First-principles data

| Compound | Symmetry | Method | Result |
|---|---|---|---|
| Li2LaBiS4 (lithium lanthanum bismuth sulfide) | No. 12 | vdW-DF | cell volume V (Z = 2) 379.6 Å³; volume per atom 23.73 Å³ |
| Tm2ReB6 | Pbam | r2SCAN | unit cell volume 376.9 Å³; number of atoms in the cell 36 |
| intermetallic La3Ga2Al3 | No. 63 | r2SCAN | conventional cell volume 833.0 Å³; number of atoms in the cell 32; volume per atom 26.03 Å³ |
| La3NiSi3 (lanthanum nickel silicide) | No. 44 | r2SCAN | conventional cell volume (Z = 2) 329.7 Å³ |
| CaThC3 (calcium thorium carbide) | No. 63 | r2SCAN | cell volume 348.6 Å³; number of atoms in the cell 20 |
| NiSi2 | Pnnm | r²SCAN+rVV10 | cell volume V (6 atoms) 80.28 Å³ |
| PdTe2 | Pa-3 | SOGGA | unit cell volume (Z = 4) 279.3 Å³ |
| ScBiS2 (scandium bismuth sulfide) | No. 15 | PBEsol | volume of the unit cell (Z = 4) 382.4 Å³ |
| intermetallic Co2Ni | No. 12 | r2SCAN | volume of the unit cell 127.8 Å³; number of formula units Z 4 |
| intermetallic RhIn2 | No. 123 | AM05 | unit cell volume 62.26 Å³; number of atoms in the cell 3 |
| Ca27(SeO)(O2)26 | No. 107 | r2SCAN | unit cell volume (162 atoms) 2048 Å³ |
| CaRh2Si2 | I4/mmm | r2SCAN | conventional cell volume 165.9 Å³; number of atoms in the cell 10; volume per atom 16.59 Å³ |
| Hg5S4Te | R3m | r2SCAN | unit cell volume (hexagonal axes) 834.3 Å³; number of formula units Z 3 |
| TiNiGe half-Heusler | - | PBEsol | cell volume V 174.8 Å³; number of formula units Z 4 |
| Pb2ZrSnO6 (lead zirconium tin oxide) | No. 123 | LDA | unit-cell volume 135.1 Å³; number of atoms in the cell 10 |
| Zn2Ge2Sb3As | No. 5 | PBEsol | unit cell volume 426.0 Å³; number of formula units Z 2 |